Computed values

Mg2In2Te5 (space group P-3m1); r²SCAN+rVV10; lattice thermal conductivity along a at 300 K by the Boltzmann equation in r2SCAN 2.20 W/(m K); lattice thermal conductivity along b at 300 K by the Boltzmann equation in r2SCAN 2.20 W/(m K); lattice thermal conductivity along c at 300 K by the Boltzmann equation in r2SCAN 0.62 W/(m K); free path beyond which half of the heat is carried at 300 K by the Boltzmann equation in r2SCAN 20.0 nm; mean lattice thermal conductivity with one isotope of each element at 300 K by the Boltzmann equation in r2SCAN 1.68 W/(m K); share of the heat-carrying phonons' scattering that is by four-phonon collisions at 300 K by the Boltzmann equation in r2SCAN 15.7 %
GaAlSb2 (space group R3m); r²SCAN+rVV10; lattice thermal conductivity along a at 300 K by the Boltzmann equation in r2SCAN 41.18 W/(m K); lattice thermal conductivity along b at 300 K by the Boltzmann equation in r2SCAN 41.18 W/(m K); lattice thermal conductivity along c at 300 K by the Boltzmann equation in r2SCAN 38.12 W/(m K); free path beyond which half of the heat is carried at 300 K by the Boltzmann equation in r2SCAN 821.7 nm; mean lattice thermal conductivity with one isotope of each element at 300 K by the Boltzmann equation in r2SCAN 41.03 W/(m K); share of the heat-carrying phonons' scattering that is by four-phonon collisions at 300 K by the Boltzmann equation in r2SCAN 18.9 %